formula	symmetry	system	theory	result
K4Er3InO8	No. 166	-	r2SCAN	energy above hull (E_hull) 18 meV atom⁻¹; density ρ 6.11 g/cm³
Ru4Cu3NiP4	No. 215	-	PBEsol+DMFT	long-time d-shell moment in the paramagnet (maximum over sites) 0.064 Bohr magnetons; largest instantaneous d-electron local moment 1.460 Bohr magnetons; mass enhancement factor 1.125
Ag2PdO2	Immm	(001) surface, ending in AgO over Pd	r2SCAN	O surface-atom displacement along the outward normal, referenced to the slab center 0.01 Å; Ag surface-atom displacement along the outward normal, referenced to the slab center -0.03 Å
monoclinic HfO2	P21/c	Nb on Hf's site next to Sc on Hf's site	r2SCAN	E(0/-) - E_VBM 3.39 eV; E(-/2-) - E_VBM 3.98 eV
Tl2YSb4O12Cl(0001) slab	No. 148	against: water	r²SCAN+rVV10	surface ionization energy (IE) calculated with a semilocal XC functional 6.20 eV; depth of the conduction band minimum below the vacuum level in semilocal DFT 4.57 eV
calcium selenite	No. 11	-	r2SCAN	calcium electric field gradient (Vzz) -1.74 ×10²¹ V/m²; EFG asymmetry parameter η at the Ca site 0.73; magnitude of e²qQ/h at the Ca site 1.71 MHz; highest-frequency Ca NQR line 0.346 MHz; selenium electric field gradient (Vzz) -35.3 ×10²¹ V/m²; EFG asymmetry parameter η at the Se site 0.06
TiNb2V	No. 123	-	r2SCAN	shear modulus 19.4 GPa; Young's modulus (Y) 55.6 GPa; Poisson ratio 0.43; density ρ 6.99 g/cm³; K 135 GPa; Ranganathan–Ostoja-Starzewski anisotropy index 1.7
Ba4AgZr3O12	No. 229	-	r2SCAN	mean net atomic charge of Ag from Bader analysis 1.38 e; mean net atomic charge of Ba from Bader analysis 1.59 e; mean net atomic charge of Zr from Bader analysis 2.61 e; mean net atomic charge of O from Bader analysis -1.30 e